Computed values

ZrF₄ (zirconium(IV) fluoride) (I4/mmm, No. 139) was studied in r²SCAN, where its cell volume V (10 atoms) equals 135.4 Å³.